Calculations on Na2TcH9 (P-62m) with DFT-r2SCAN yield a shortest Tc–H bond length of 1.64 Å and a shortest Na–H bond length of 2.38 Å.

With r²SCAN+U, we obtain for Ba2BiFeO5 (Cmc2_1, #36) a main component V_zz of the EFG tensor at Bi of -60.2 ×10²¹ V/m², a (V_xx − V_yy)/V_zz at the Bi site of 0.18, an absolute value of eQV_zz/h at the bismuth nucleus of 615 MHz, a highest pure quadrupole resonance frequency of bismuth of 102 MHz, a main component V_zz of the EFG tensor at Fe of 7.34 ×10²¹ V/m² and a (V_xx − V_yy)/V_zz at the Fe site of 0.63.

With DFT-r2SCAN, we obtain for BaPd2Al (Pmmn, #59) a crystal density of 6.550 g/cm^3, an avg. NN distance r_NN of 2.760 Å, a lattice parameter a of 4.330 Å, a length of lattice vector b of 7.013 Å, a unit-cell parameter c of 6.297 Å and a mean distance between the barium site and the 14 closest atoms of 3.589 Å.

With DFT-r2SCAN, we obtain for Sr4Mg3Rh2 (C2/m) a K_0 of 27 GPa.